DFT results

AuTlI4 (#15) by r2SCAN+rVV10 -> relative mass loss Δm/m0 for the first I removal step 14.0 %